Computed values

* Co5AuS8 (space group F-43m): r²SCAN mean Bader charge (Co) 0.80 e, mean Bader charge (Au) 0.24 e, mean Bader charge (S) -0.53 e
* Na(N2H4)2(BH4) (space group Cc): r²SCAN mean Bader charge (Na) 0.88 e, mean Bader charge (B) 1.80 e, mean Bader charge (N) -0.78 e, mean Bader charge (H) 0.04 e
* ScMnP (space group Pnma): r²SCAN mean Bader charge (Sc) 1.51 e, mean Bader charge (Mn) 0.29 e, mean Bader charge (P) -1.80 e
* hexagonal La6PdTe2 (space group No. 189): r2SCAN+rVV10 mean Bader charge (La) 0.82 e, mean Bader charge (Pd) -1.85 e, mean Bader charge (Te) -1.54 e
* monoclinic Rh3Zn8 (space group No. 12): r²SCAN mean Bader charge (Rh) -0.72 e, mean Bader charge (Zn) 0.27 e
* cubic Sr3LaMn4O12 (space group No. 229): r2SCAN+U mean Bader charge (Sr) 1.63 e, mean Bader charge (La) 2.17 e, mean Bader charge (Mn) 1.97 e, mean Bader charge (O) -1.24 e
* rhombohedral Y5Co19 (space group No. 166): r²SCAN mean Bader charge (Y) 1.60 e, mean Bader charge (Co) -0.42 e
* hexagonal YAl2 (space group No. 194): r²SCAN mean Bader charge (Y) 1.39 e, mean Bader charge (Al) -0.69 e
* cubic ScMo2 (space group No. 227): r²SCAN mean Bader charge (Sc) 1.51 e, mean Bader charge (Mo) -0.75 e
* tetragonal Ac3V2N6 (space group No. 139): r²SCAN mean Bader charge (Ac) 2.02 e, mean Bader charge (V) 1.83 e, mean Bader charge (N) -1.62 e
* monoclinic Zr2RuSi2 (space group No. 12): r²SCAN mean Bader charge (Zr) 1.48 e, mean Bader charge (Ru) -1.37 e, mean Bader charge (Si) -0.79 e
* orthorhombic Sc3OS (space group No. 63): r²SCAN mean Bader charge (O) -1.53 e, mean Bader charge (S) -1.57 e
* tetragonal LaCu2Sn2 (space group No. 129): r²SCAN mean Bader charge (La) 1.51 e, mean Bader charge (Cu) -0.42 e, mean Bader charge (Sn) -0.33 e
* monoclinic Sb2TeS2 (space group No. 12): r2SCAN+rVV10 mean Bader charge (Sb) 1.00 e, mean Bader charge (Te) -0.43 e, mean Bader charge (S) -0.78 e
* LuSF (space group R-3m): r²SCAN mean Bader charge (Lu) 2.15 e, mean Bader charge (S) -1.34 e, mean Bader charge (F) -0.81 e
* hexagonal BaZn3F9 (space group No. 191): r²SCAN mean Bader charge (Ba) 1.80 e, mean Bader charge (Zn) 1.63 e, mean Bader charge (F) -0.74 e
* monoclinic Li2DyYS4 (space group No. 10): r²SCAN mean Bader charge (Li) 0.91 e, mean Bader charge (Dy) 1.95 e, mean Bader charge (Y) 2.02 e, mean Bader charge (S) -1.45 e
* monoclinic La6PTe3S2 (space group No. 12): r2SCAN+rVV10 mean Bader charge (La) 1.54 e, mean Bader charge (P) -1.98 e, mean Bader charge (Te) -1.35 e, mean Bader charge (S) -1.60 e
* monoclinic La4SnSbS2 (space group No. 10): r2SCAN+rVV10 mean Bader charge (La) 1.57 e, mean Bader charge (Sn) -1.70 e, mean Bader charge (Sb) -1.63 e, mean Bader charge (S) -1.48 e
* Ti5VGa3 (space group P63/mcm): r²SCAN mean Bader charge (Ti) 0.90 e, mean Bader charge (V) 0.35 e, mean Bader charge (Ga) -1.61 e
* La2Ag2Al3 (space group Cmcm): r²SCAN mean Bader charge (La) 1.36 e, mean Bader charge (Ag) -1.00 e, mean Bader charge (Al) -0.24 e
* monoclinic W2MoAl4Ge2 (space group No. 5): r²SCAN mean Bader charge (W) -1.28 e, mean Bader charge (Mo) -1.41 e, mean Bader charge (Al) 1.43 e, mean Bader charge (Ge) -0.87 e
* hexagonal MgPtZn (space group No. 187): r²SCAN mean Bader charge (Mg) 1.62 e, mean Bader charge (Pt) -1.65 e, mean Bader charge (Zn) 0.03 e
* monoclinic HfTa3N6 (space group No. 11): r²SCAN mean Bader charge (Hf) 2.34 e, mean Bader charge (Ta) 2.57 e, mean Bader charge (N) -1.68 e
* La8IrCu2 (space group C2/m): r²SCAN mean Bader charge (La) 0.63 e, mean Bader charge (Ir) -1.99 e, mean Bader charge (Cu) -1.53 e
* Ag2SnSe2 (space group C2/c): r2SCAN+rVV10 mean Bader charge (Ag) 0.22 e, mean Bader charge (Sn) 0.90 e, mean Bader charge (Se) -0.67 e
* monoclinic KDyP4O12 (space group No. 15): r²SCAN mean Bader charge (K) 0.90 e, mean Bader charge (Dy) 2.38 e, mean Bader charge (P) 3.88 e, mean Bader charge (O) -1.57 e
* KNb4O6 (space group P4/mmm): r²SCAN mean Bader charge (K) 0.86 e, mean Bader charge (Nb) 1.70 e, mean Bader charge (O) -1.28 e
* orthorhombic Ba3Ag4Sn4 (space group No. 71): r²SCAN mean Bader charge (Ba) 1.30 e, mean Bader charge (Ag) -0.51 e, mean Bader charge (Sn) -0.46 e
* Na3UGe2Se6 (space group C2/m): r2SCAN+rVV10 mean Bader charge (Na) 0.85 e, mean Bader charge (U) 1.98 e, mean Bader charge (Ge) 0.79 e, mean Bader charge (Se) -1.02 e
* monoclinic Y4Mg5Ag (space group No. 12): r²SCAN mean Bader charge (Y) 1.13 e, mean Bader charge (Mg) -0.48 e, mean Bader charge (Ag) -2.13 e
* orthorhombic TaGaAl (space group No. 63): r²SCAN mean Bader charge (Ta) 0.26 e, mean Bader charge (Ga) -0.62 e, mean Bader charge (Al) 0.36 e